We ran HSE06+BSE on calcium hydride (space group Fm-3m) ((001) in-plane biaxial strain of +1%) and found that its binding energy of the lowest Q = 0 exciton is 0.577 eV and its n(589 nm) with excitonic effects is 2.308.
We ran HSE06+BSE on CdZrF6 (space group Cmme) and found that its binding energy of the lowest Q = 0 exciton is 1.074 eV, its spectral reflectance at 589 nm is 6.430 % and its index of refraction n for 589 nm light is 1.679.
When RbC2O2 (space group C2/m) is calculated with HSE06+BSE, the binding energy of the lowest Q = 0 exciton is 3.016 eV.
When barium metatantalate (space group P-31m) ((0001) in-plane biaxial strain of -0.8%) is calculated with HSE06+BSE, the binding energy of the lowest Q = 0 exciton is 1.212 eV, the energy of the lowest optically active exciton is 4.927 eV and the n(589 nm) with excitonic effects is 2.085.
We ran HSE06+BSE on Na2SnTeO6 (space group R3) (+1% [0001] uniaxial strain) and found that its binding energy of the lowest Q = 0 exciton is 0.873 eV and its n(589 nm) with excitonic effects is 1.905.
When SbNS2Cl6 (space group Immm) (at 0.5 GPa) is calculated with HSE06+BSE, the binding energy of the lowest Q = 0 exciton is 1.990 eV.
When chlorogermane (space group Cmc21) ((001) in-plane biaxial strain of +1%) is calculated with HSE06+BSE, the binding energy of the lowest Q = 0 exciton is 1.586 eV, the energy of the lowest optically active exciton is 4.709 eV and the n(589 nm) with excitonic effects is 1.777.
We ran HSE06+BSE on NaLuRuH6 (sodium lutetium ruthenium hydride) (space group F-43m) (applied [110]–[001] shear of +6.75%) (remark: doubtful) and found that its binding energy of the lowest Q = 0 exciton is 0.521 eV and its n(589 nm) with excitonic effects is 2.476.